Computed values

At the r²SCAN+U level, Cl$_3$F$_2$Pu$_2$ (C2/m, monoclinic) shows a density of 6.36 g/cm³.